DFT results

compound, space group, theory, remark, result
CaYPd2, "P4/mmm, tetragonal", SG4, -, volume of the unit cell (4 atoms) 84.74 Å³
Sn3Zn2CdSe3Te3, "P31m, trigonal", r²SCAN, -, volume of the unit cell (Z = 1) 359.1 Å³
Zr2Zn3Ga, Fmmm, MACE-MPA-0 (machine-learned potential), -, volume of the unit cell 834.4 Å³; number of atoms in the cell 48; volume per atom 17.38 Å³
Al2N, "R-3m, rhombohedral", SCAN+rVV10, -, volume of the unit cell (hexagonal axes) 194.6 Å³; number of formula units Z 6
ordered Zr0.75Ti0.25S2, "R-3m, rhombohedral", LDA, -, volume of the unit cell (hexagonal axes) 755.8 Å³; number of atoms in the cell 36; volume per atom 20.99 Å³
β-SrBr2, Fm-3m, r²SCAN, -, volume of the unit cell 406.6 Å³; number of formula units Z 4
CuAu-ordered Ga2AsSb, -, LDA, -, volume of the unit cell 99.66 Å³; number of formula units Z 1
Ta5P6, "P63/mcm, hexagonal", PBE, -, volume of the unit cell (Z = 2) 372.4 Å³
Al2Ge, P-3m1, HSE06+D3(BJ), -, volume of the unit cell (Z = 1) 55.13 Å³; volume per atom 18.38 Å³
PrHg2, "P6/mmm, hexagonal", PET-OMat-S (machine-learned potential), not the ground state; doubtful: it relaxed to a cell whose proportions differ from the given one's by over 8%, volume of the unit cell 79.26 Å³; number of formula units Z 1
CoSi (cobalt monosilicide), "Pnma, orthorhombic", r²SCAN, -, volume of the unit cell (Z = 4) 91.92 Å³
CsPrS2, "R-3m, rhombohedral", PBEsol+U, -, "volume of the unit cell (hexagonal axes, 12 atoms) 365.5 Å³; volume per atom 30.46 Å³"